When Fm-3m Ag(111) on P63/mmc Li3P(10-10) is calculated with r2SCAN+rVV10, the shortest distance across the interface is 2.42 angstrom and the interface dipole is 2.28 eV. We ran HSE06 hybrid DFT on a substitutional nitrogen impurity at the oxygen site (NO) in monoclinic InGaZnO₄ (space group P2/m) (ordered mixed crystal) (remark: N_O(+4) may not be converged) and found that its (4+/0) level relative to the valence band maximum is 1.05 eV and its (4+/0) level's depth below the conduction band minimum is 1.94 eV. When tetragonal K₂Na(NH₂)₃ (space group P4₂/m) is calculated with r2SCAN meta-GGA, the largest phonon frequency in the Brillouin zone is 3456 cm⁻¹, the ⟨ωph⟩ is 887 cm⁻¹, the first-moment Debye temperature is 1701 K, the widest gap in the phonon density of states is 1779 cm⁻¹, the ZPVE is 164.9 meV per atom and the cv at 298 K is 1.30 J g⁻¹ K⁻¹. When orthorhombic LaPt₂Ga₃ (space group Cmcm) is calculated with r2SCAN meta-GGA, the real dielectric function ε1(633 nm) is -1.9 and the imaginary part of the relative permittivity at 633 nm is 22. We ran rVV10 on a neutral tantalum vacancy defect (VTa) (site 2 of 2) in trigonal ZrTa₂Pt₂Se₁₀ (space group P3m1) (45-atom simulation cell) and found that its DOS near EF (about ±0.4 eV) is 0.352 states/eV per atom. We ran r2SCAN meta-GGA on tetragonal Co₄Ga (space group I4/m) and found that its width of the energy range where the principal components of Re ε differ in sign is 0.00 eV and its mean imaginary part of the interband dielectric function from 800 to 2500 nm is 30. When hexagonal Sc₆NiP₂ (space group P6̄2m) is calculated with r2SCAN meta-GGA, the NN Sc–Ni separation is 2.60 angstrom and the NN Sc–P separation is 2.76 angstrom. When Li4ScF7 (space group F-43m) is calculated with r2SCAN meta-GGA, the energy above the hull (EAH) is 21 meV per atom, the atomisation energy per atom is 4.89 eV atom⁻¹ and the crystal density is 2.31 g/cm3.